Simulation summary

Within PET-OMAD-S (machine-learned potential), HgSbP in P3m1, no. 156 is found to have a volume of the conventional unit cell (Z = 1) of 69.50 Å³.
cotunnite-type PbBr$_2$ was studied in HSE06, where its volume of the conventional unit cell (12 atoms) equals 397.1 Å³.
Cs$_3$WO$_3$F$_3$ in R3, no. 146 was studied in PET-OMat-S+D3(BJ) (machine-learned potential), where its volume of the conventional unit cell (hexagonal axes, Z = 3) equals 661.6 Å³.
Y3AgZn2 in P4/mmm was studied in HSEsol, where its volume of the conventional unit cell equals 135.8 Å³ and its number of atoms in the cell equals 6.
Zn$_3$Mo$_2$O$_9$ in P2$_1$/m, no. 11 was studied in r2SCAN, where its volume of the conventional unit cell (28 atoms) equals 409.6 Å³.
Within LDA, ScRuNiIn in F$\bar{4}$3m, no. 216 is found to have a volume of the conventional unit cell of 241.7 Å³ and a number of atoms in the cell of 16.
Ti$_3$B$_2$ in C2/m, no. 12 was studied in r2SCAN, where its volume of the conventional unit cell equals 240.4 Å³, its number of atoms in the cell equals 20 and its volume per atom equals 12.02 Å³.
MnCuPo$_2$ in P4/nmm, no. 129 was studied in r2SCAN, where its volume of the conventional unit cell equals 229.2 Å³ and its number of atoms in the cell equals 8.
Pt$_4$Ag$_4$Hg in I4/mmm, no. 139 was studied in r2SCAN, where its volume of the conventional unit cell (18 atoms) equals 298.1 Å³.
Ga$_4$P$_3$Sb in Amm2, no. 38 was studied in GFN1-xTB (tight binding), where its volume of the conventional unit cell equals 382.8 Å³ and its number of atoms in the cell equals 16.
Gd$_2$MnSbO$_7$ in Imma, no. 74 was studied in r²SCAN+U, where its volume of the conventional unit cell equals 549.6 Å³ and its number of atoms in the cell equals 44.
Within r2SCAN, wurtzite MgS in P63mc is found to have a volume of the conventional unit cell of 90.32 Å³, a number of formula units Z of 2 and a volume per atom of 22.58 Å³.